Computed values

[r2SCAN+rVV10 with HSE06 band edges] film of tetragonal HgCdTe2(001) [zincblende (100)] on hexagonal InGaO3(10-12): ΔEv (HgCdTe2 relative to InGaO3) = 3.06 eV, ΔEc (HgCdTe2 relative to InGaO3) = 0.20 eV
[r2SCAN+rVV10 with HSE06 band edges] P21/m HfS3(001) on R-3c Al2O3(01-12): ΔEv (HfS3 relative to Al2O3) = 1.25 eV, ΔEc (HfS3 relative to Al2O3) = -5.01 eV
[r2SCAN+rVV10 with HSE06 band edges] film of cubic HfO2(111) on orthorhombic LaOS(110): ΔEv (HfO2 relative to LaOS) = -3.04 eV, ΔEc (HfO2 relative to LaOS) = -0.12 eV
[r2SCAN+rVV10 with HSE06 band edges] film of orthorhombic LaRhO3(100) on SiC(110) (F-43m): ΔEv (LaRhO3 relative to SiC) = -0.435 eV, ΔEc (LaRhO3 relative to SiC) = -0.512 eV
[r2SCAN+rVV10 with HSE06 band edges] film of tetragonal CuGaSe2(110) on tetragonal MgSiAs2(110) (remark: this method missed its lab check): ΔEv (CuGaSe2 relative to MgSiAs2) = 0.13 eV, ΔEc (CuGaSe2 relative to MgSiAs2) = -0.27 eV
[r2SCAN+rVV10] film of tetragonal CuGaSe2(110) on tetragonal ZnSnP2(110) (remark: not checked against measurements): ΔEv (CuGaSe2 relative to ZnSnP2) = 0.31 eV, ΔEc (CuGaSe2 relative to ZnSnP2) = -0.40 eV
[r2SCAN+rVV10 with HSE06 band edges] film of cubic SrO(100) on cubic Bi4Ge3O12(100): ΔEv (SrO relative to Bi4Ge3O12) = 1.06 eV, ΔEc (SrO relative to Bi4Ge3O12) = 1.26 eV
[r2SCAN+rVV10 with HSE06 band edges] film of tetragonal SrWO4(001) on orthorhombic Bi2MoO6(100): ΔEv (SrWO4 relative to Bi2MoO6) = -0.710 eV, ΔEc (SrWO4 relative to Bi2MoO6) = 2.19 eV
[r2SCAN+rVV10 with HSE06 band edges] R-3m Bi2Te2Se(0001) on Pnma MoO3(100): ΔEv (Bi2Te2Se relative to MoO3) = 3.01 eV
[r2SCAN+rVV10 with HSE06 band edges] P-3m1 MgCl2(0001) on Fm-3m Li2Te(110), fit 3: ΔEv (MgCl2 relative to Li2Te) = -3.88 eV, ΔEc (MgCl2 relative to Li2Te) = 0.201 eV
[r2SCAN+rVV10 with dielectric-dependent hybrid r2SCAN band edges] P-4m2 InGaP2(100) [zincblende (110)] on P-4m2 Si3Ge(112) [diamond structure (110)], fit 2 (remark: not checked against measurements): ΔEv (InGaP2 relative to Si3Ge) = -0.52 eV, ΔEc (InGaP2 relative to Si3Ge) = 0.57 eV
[r2SCAN+rVV10 with HSE06 band edges] film of trigonal Rb2PtC2(10-10) on cubic LiCl(100): ΔEv (Rb2PtC2 relative to LiCl) = 5.24 eV, ΔEc (Rb2PtC2 relative to LiCl) = -1.16 eV
[r2SCAN+rVV10 with HSE06 band edges] I4/mmm CsAuCl3(112) on R-3m Sb2Te2Se(0001): ΔEv (CsAuCl3 relative to Sb2Te2Se) = -0.921 eV, ΔEc (CsAuCl3 relative to Sb2Te2Se) = -0.288 eV
[r2SCAN+rVV10 with HSE06 band edges] film of orthorhombic MoO3(100) on orthorhombic SrH2(100): ΔEv (MoO3 relative to SrH2) = -0.174 eV, ΔEc (MoO3 relative to SrH2) = -1.18 eV
[r2SCAN+rVV10 with HSE06 band edges] P-1 HfZrO4(101) [baddeleyite (-101)] on Pmc21 InGaN2(110) [wurtzite (10-10)]: ΔEv (HfZrO4 relative to InGaN2) = -1.61 eV, ΔEc (HfZrO4 relative to InGaN2) = 2.17 eV
[r2SCAN+rVV10 with HSE06 band edges] film of cubic Na2Se(110) on cubic Ag2O(110): ΔEv (Na2Se relative to Ag2O) = -0.82 eV, ΔEc (Na2Se relative to Ag2O) = 1.10 eV
[r2SCAN+rVV10] film of cubic ZnSe(110) on tetragonal AlInAs2(100) [zincblende (110)], fit 3 (remark: this method missed its lab check): ΔEv (ZnSe relative to AlInAs2) = -0.69 eV, ΔEc (ZnSe relative to AlInAs2) = -0.05 eV
[r2SCAN+rVV10 with HSE06 band edges] film of trigonal Si3N4(10-10) on orthorhombic YFeO3(001): ΔEv (Si3N4 relative to YFeO3) = 1.26 eV, ΔEc (Si3N4 relative to YFeO3) = 3.78 eV
[r2SCAN+rVV10 with HSE06 band edges] film of monoclinic ZnAs2(100) on tetragonal NdSF(001) (remark: 4f levels left out): ΔEv (ZnAs2 relative to NdSF) = 1.75 eV, ΔEc (ZnAs2 relative to NdSF) = 0.581 eV
[r2SCAN+rVV10 with HSE06 band edges] film of rhombohedral CdCl2(0001) on rhombohedral IrF3(0001): ΔEv (CdCl2 relative to IrF3) = -2.08 eV, ΔEc (CdCl2 relative to IrF3) = -0.444 eV
[r2SCAN+rVV10 with HSE06 band edges] film of rhombohedral SrZrN2(10-14) on cubic GeTe(110): ΔEv (SrZrN2 relative to GeTe) = -1.26 eV, ΔEc (SrZrN2 relative to GeTe) = -0.398 eV
[r2SCAN+rVV10 with HSE06 band edges] Pbca HfO2(010) on R-3m Sr3P2O8(01-12): ΔEv (HfO2 relative to Sr3P2O8) = -0.31 eV, ΔEc (HfO2 relative to Sr3P2O8) = -1.84 eV
[r2SCAN+rVV10 with HSE06 band edges] film of cubic HoNiSb(100) on orthorhombic InBr(010) (remark: 4f levels left out): ΔEv (HoNiSb relative to InBr) = 0.12 eV, ΔEc (HoNiSb relative to InBr) = -0.77 eV
[r2SCAN+rVV10 with HSE06 band edges] Fm-3m BaSe(100) on F-43m GaP(100): ΔEv (BaSe relative to GaP) = -1.45 eV, ΔEc (BaSe relative to GaP) = -0.991 eV
[r2SCAN+rVV10 with HSE06 band edges] film of rhombohedral CaPtF6(01-12) on orthorhombic LaYO3(110): ΔEv (CaPtF6 relative to LaYO3) = -1.90 eV, ΔEc (CaPtF6 relative to LaYO3) = -3.61 eV
[r2SCAN+rVV10 with HSE06 band edges] film of rhombohedral SrZrN2(10-14) on rhombohedral InSe(0001): ΔEv (SrZrN2 relative to InSe) = 0.99 eV, ΔEc (SrZrN2 relative to InSe) = 1.01 eV
[r2SCAN+rVV10 with HSE06 band edges] film of tetragonal CuAlS2(101) on monoclinic ScAl3N4(010) [wurtzite (11-20)]: ΔEv (CuAlS2 relative to ScAl3N4) = 1.39 eV, ΔEc (CuAlS2 relative to ScAl3N4) = -0.52 eV
[r2SCAN+rVV10 with HSE06 band edges] film of tetragonal CuBSe2(101) on tetragonal BaSrTi2O6(100) [perovskite (110)]: ΔEv (CuBSe2 relative to BaSrTi2O6) = 2.52 eV, ΔEc (CuBSe2 relative to BaSrTi2O6) = 1.56 eV
[r2SCAN+rVV10 with HSE06 band edges] film of cubic SiGe(110) on cubic CdSe(110): ΔEv (SiGe relative to CdSe) = 1.77 eV, ΔEc (SiGe relative to CdSe) = 1.39 eV
[r2SCAN+rVV10 with HSE06 band edges] film of cubic GaSb(110) on tetragonal Ga2AsP(112) [zincblende (110)]: ΔEv (GaSb relative to Ga2AsP) = 0.42 eV, ΔEc (GaSb relative to Ga2AsP) = -0.72 eV
[HSE06] film of cubic BeTe(110) on tetragonal AlGaAs2(112) [zincblende (110)], fit 4 (remark: this method missed its lab check): ΔEv (BeTe relative to AlGaAs2) = -0.01 eV, ΔEc (BeTe relative to AlGaAs2) = 0.60 eV
[r2SCAN+rVV10 with HSE06 band edges] film of cubic CdSe(100) on cubic Si(100): ΔEv (CdSe relative to Si) = -0.712 eV, ΔEc (CdSe relative to Si) = -0.437 eV [experiment: the interface of Si with CdSe: valence band offset 1.2 eV (in size, amorphous Si on cleaved CdSe, staggered gaps, photoemission), conduction band offset 0.57 eV (Si's edge is the higher, amorphous Si on cleaved CdSe, staggered gaps, photoemission)]